According to r2SCAN+D3(BJ), Ga2Se3S2 (No. 8) has a volumetric mass density of 4.464 g/cm3, an avg. NN distance rNN of 2.381 Å, a lattice parameter along the a axis of 12.32 Å, a b-axis lattice constant of 3.668 Å, a length of lattice vector c of 8.943 Å and an angle β between the conventional lattice vectors a and c of 125.8 degrees.
According to DFT (r2SCAN), Ni8Mg (I4/mmm) has a volumetric mass density of 8.242 g/cm3, an avg. NN distance rNN of 2.434 Å, a lattice parameter along the a axis of 7.510 Å, a length of lattice vector c of 3.528 Å and a mean Mg-site bond distance (CN = 12) of 2.543 Å.
According to r2SCAN+rVV10, MgSb2F8 (No. 12) has a volumetric mass density of 4.36 g/cm3.
According to DFT (r2SCAN), intermetallic Ti7Al (No. 187) has a volumetric mass density of 4.42 g/cm3, an energy relative to competing phases of 42 meV atom⁻¹, a cohesive energy Ec of 4.65 eV/atom and a Fermi-level density of states of 0.79 per eV per atom.